Simulation summary

LaCo₂Ge [#194]
functional: r2SCAN meta-GGA
unscreened plasma frequency: 3.99 eV
v_F,rms: 3.68 ×10⁵ m/s
ρ·λ: 13.6 ×10⁻¹⁶ Ω m²
min. plasma freq.: 3.63 eV
maximum plasma frequency: 4.17 eV
resistivity × MFP along the best axis: 12.6 ×10⁻¹⁶ Ω m²

Ta₁₂P₇ [#174]
functional: r2SCAN meta-GGA
unscreened plasma frequency: 1.64 eV
v_F,rms: 2.20 ×10⁵ m/s
ρ·λ: 43.2 ×10⁻¹⁶ Ω m²
min. plasma freq.: 1.42 eV
maximum plasma frequency: 2.00 eV
resistivity × MFP along the best axis: 30.5 ×10⁻¹⁶ Ω m²

La2ScSi2 [P4/mbm]
functional: r2SCAN meta-GGA
unscreened plasma frequency: 2.16 eV
v_F,rms: 2.82 ×10⁵ m/s
ρ·λ: 32.2 ×10⁻¹⁶ Ω m²
min. plasma freq.: 2.06 eV
maximum plasma frequency: 2.20 eV
resistivity × MFP along the best axis: 30.8 ×10⁻¹⁶ Ω m²

Zr₃Pt₃Zn₂Al [#38]
functional: r2SCAN meta-GGA
unscreened plasma frequency: 3.53 eV
v_F,rms: 4.00 ×10⁵ m/s
ρ·λ: 17.4 ×10⁻¹⁶ Ω m²
min. plasma freq.: 2.07 eV
maximum plasma frequency: 5.22 eV
resistivity × MFP along the best axis: 8.97 ×10⁻¹⁶ Ω m²

Ti₆AuSn [#200]
functional: r2SCAN meta-GGA
unscreened plasma frequency: 1.78 eV
v_F,rms: 1.89 ×10⁵ m/s
ρ·λ: 33.4 ×10⁻¹⁶ Ω m²

Au₂Zn₇ [#164]
functional: r2SCAN meta-GGA
unscreened plasma frequency: 8.04 eV
v_F,rms: 13.7 ×10⁵ m/s
ρ·λ: 11.0 ×10⁻¹⁶ Ω m²
min. plasma freq.: 7.53 eV
maximum plasma frequency: 8.28 eV
resistivity × MFP along the best axis: 10.6 ×10⁻¹⁶ Ω m²

Sc6Si2PSe3 [C2/m]
functional: r2SCAN meta-GGA
unscreened plasma frequency: 3.17 eV
v_F,rms: 6.09 ×10⁵ m/s
ρ·λ: 30.5 ×10⁻¹⁶ Ω m²
min. plasma freq.: 2.84 eV
maximum plasma frequency: 3.39 eV
resistivity × MFP along the best axis: 26.4 ×10⁻¹⁶ Ω m²

Ca2Ir3Al9 [C2/c]
functional: r2SCAN meta-GGA
unscreened plasma frequency: 3.35 eV
v_F,rms: 4.53 ×10⁵ m/s
ρ·λ: 21.5 ×10⁻¹⁶ Ω m²
min. plasma freq.: 2.09 eV
maximum plasma frequency: 3.96 eV
resistivity × MFP along the best axis: 16.4 ×10⁻¹⁶ Ω m²

Zr₄C₂As [#63]
functional: r2SCAN meta-GGA
unscreened plasma frequency: 2.87 eV
v_F,rms: 4.18 ×10⁵ m/s
ρ·λ: 26.4 ×10⁻¹⁶ Ω m²
min. plasma freq.: 2.18 eV
maximum plasma frequency: 3.52 eV
resistivity × MFP along the best axis: 18.5 ×10⁻¹⁶ Ω m²

La₂Pd₄Zn₃In [#115]
functional: r2SCAN meta-GGA
unscreened plasma frequency: 4.19 eV
v_F,rms: 5.30 ×10⁵ m/s
ρ·λ: 15.6 ×10⁻¹⁶ Ω m²
min. plasma freq.: 3.63 eV
maximum plasma frequency: 4.45 eV
resistivity × MFP along the best axis: 13.7 ×10⁻¹⁶ Ω m²

Ca4Ni3Cu [Pmm2]
functional: r2SCAN meta-GGA
unscreened plasma frequency: 2.87 eV
v_F,rms: 3.43 ×10⁵ m/s
ρ·λ: 24.0 ×10⁻¹⁶ Ω m²
min. plasma freq.: 2.43 eV
maximum plasma frequency: 3.22 eV
resistivity × MFP along the best axis: 17.8 ×10⁻¹⁶ Ω m²

U₂ReSi₃ [#194]
functional: r2SCAN meta-GGA
unscreened plasma frequency: 1.86 eV
v_F,rms: 1.45 ×10⁵ m/s
ρ·λ: 23.1 ×10⁻¹⁶ Ω m²
min. plasma freq.: 1.62 eV
maximum plasma frequency: 1.96 eV
resistivity × MFP along the best axis: 20.9 ×10⁻¹⁶ Ω m²